{"formula": "amorphous Pd40Cu30P20Ni10", "xc": "DFT-r2SCAN", "remark": "a learned potential made the glass; not converged", "thermopower at 300 K [μV/K]": 5.5}